DFT results

We ran PET-OMat-S (machine-learned potential) on TiMnCoSn (space group F-43m) (biaxial ε∥ = +3%, (001) plane) and found that its mean atomic volume is 15 A^3/atom.
When holes in MgBeSe2 (space group Cm) is calculated with HSE06+SOC, the (S²σ/τ)_max at room temperature is 7.3 ×10¹⁰ W/(m K² s), the (S²σ/τ)_max at T = 600 K is 22 ×10¹⁰ W/(m K² s) and the (S²σ/τ)_max at T = 900 K is 39 ×10¹⁰ W/(m K² s).
We ran DFT (r2SCAN) on Y6P2SeS3 (space group C2/m) and found that its shear modulus is 58.2 GPa, its Young's modulus E is 144 GPa, its Poisson's ratio is 0.24, its crystallographic density Dx is 4.80 g/cm³, its hydrostatic bulk modulus is 90.7 GPa and its universal anisotropy index (5G_V/GR + KV/KR − 6) is 0.85.
When MgZn2MnS4 (space group I-42m) is calculated with r2SCAN and HSE06 (remark: signs depend on the cell's orientation), the piezoelectric polarisation per unit strain, e14 is -0.21 C m⁻² and the piezoelectric polarisation per unit strain, e36 is -0.15 C m⁻².
We ran r2SCAN+U on LaFe2SnO6 (space group P1) and found that its shear modulus is 57.2 GPa, its Young's modulus E is 152 GPa, its Poisson's ratio is 0.33, its crystallographic density Dx is 6.24 g/cm³, its hydrostatic bulk modulus is 140 GPa and its universal anisotropy index (5G_V/GR + KV/KR − 6) is 0.40.
We ran r2SCAN+rVV10 with HSE06 band edges on interstitial Se in zinc-blende MgSe (space group F-43m) and found that its spectral width of the emission at room temperature (e⁻ capture, initial q = +1) is 0.37 eV.
When a chromium-for-silicon substitution in 2H-carborundum is calculated with r2SCAN, against HSE06's band edges, the donor CTL below the CB minimum is 2.74 eV, the energy of the defect's acceptor level (E_VBM = 0) is 2.63 eV and the deepest defect energy level (above the VBM or below the CBM, whichever is closer) is 0.53 eV.
When TlNiRuCl6 (space group P312) is calculated with hybrid DFT (HSE06), the computed smallest direct gap is 1.94 eV.